crystal; symmetry; method; remark; Pugh's ductility index (B/G); compressional wave velocity [km/s]; transverse acoustic velocity [km/s]; mean acoustic wave velocity [km/s]; Debye temperature θD [K]; κ_min [W/mK]
BaCoSn3; I4mm; r2SCAN; metallic, and in good metals electrons carry most of the heat; 1.63; 3.74; 2.17; 2.41; 244; 0.52
rhombohedral CoRuF6; R-3; r2SCAN+U; -; 1.51; 3.84; 2.28; 2.52; 324; 0.87
cubic Mg6Ni16As7; Fm-3m; r2SCAN; metallic, and in good metals electrons carry most of the heat; 2.48; 5.69; 2.91; 3.26; 415; 1.2
tetragonal Mg15In4Sn; P4/mmm; r2SCAN; metallic, and in good metals electrons carry most of the heat; 1.91; 4.68; 2.60; 2.90; 307; 0.70
monoclinic Ba2VSe5; Cm; r2SCAN+rVV10; metallic, and in good metals electrons carry most of the heat; 2.19; 3.33; 1.77; 1.98; 190; 0.40
monoclinic ordered GeTe0.5Se0.5; Pm; r2SCAN+rVV10; -; 1.52; 3.52; 2.08; 2.31; 234; 0.49
orthorhombic Sr2SnSi2; Cmmm; r2SCAN; metallic, and in good metals electrons carry most of the heat; 1.48; 4.57; 2.72; 3.01; 299; 0.62
orthorhombic Ca3LaSn2; Pmc2_1; r2SCAN; metallic, and in good metals electrons carry most of the heat; 1.86; 3.96; 2.22; 2.47; 230; 0.46
orthorhombic ZnRhSnS4; Imma; r2SCAN; metallic, and in good metals electrons carry most of the heat; 2.78; 4.98; 2.46; 2.76; 305; 0.76
hexagonal MgAuGa; P-62m; r2SCAN; metallic, and in good metals electrons carry most of the heat; 2.57; 3.80; 1.92; 2.16; 246; 0.63
tetragonal YbPdF4; I4/mcm; r2SCAN; -; 2.89; 4.61; 2.24; 2.52; 314; 0.89
monoclinic NiIrSe4; P2/m; r2SCAN+rVV10; metallic, and in good metals electrons carry most of the heat; 2.22; 3.65; 1.94; 2.17; 242; 0.59
orthorhombic Rb2Ga2P2S9; Pmn2_1; r2SCAN+rVV10; -; 2.39; 3.26; 1.69; 1.89; 188; 0.41
monoclinic Ti2FeAs; P2_1/m; r2SCAN; metallic, and in good metals electrons carry most of the heat; 2.82; 5.55; 2.72; 3.06; 368; 1.0
triclinic stannous pyrophosphate; P-1; r2SCAN+rVV10; -; 1.12; 3.07; 1.96; 2.16; 258; 0.63
orthorhombic Pd2ZnSi; Cmcm; r2SCAN; metallic, and in good metals electrons carry most of the heat; 3.28; 4.85; 2.26; 2.54; 313; 0.89
cubic barium indium niobate; Fm-3m; r2SCAN; -; 1.79; 6.38; 3.61; 4.01; 492; 1.3
tetragonal Y2Pt9Ga; P4/mmm; r2SCAN; metallic, and in good metals electrons carry most of the heat; 2.93; 4.16; 2.01; 2.26; 265; 0.70
hexagonal Y3FeAlS7; P6_3; r2SCAN; -; 1.93; 5.37; 2.97; 3.31; 360; 0.84
monoclinic C10H4O9Sr2; C2/c; r2SCAN+rVV10; -; 2.55; 5.64; 2.86; 3.21; 436; 1.3
rhombohedral Fe3Co3Si2; R3m; r2SCAN; metallic, and in good metals electrons carry most of the heat; 1.92; 7.31; 4.05; 4.51; 607; 1.8
monoclinic NaTiO(AsO4); P2_1/c; r2SCAN; -; 1.70; 6.30; 3.62; 4.02; 522; 1.4
Sc12TiAl3; P4/mmm; r2SCAN; metallic, and in good metals electrons carry most of the heat; 1.60; 6.10; 3.56; 3.95; 418; 0.93
monoclinic Rb2TlAs; P2_1/m; r2SCAN+rVV10; -; 2.14; 2.36; 1.27; 1.41; 124; 0.24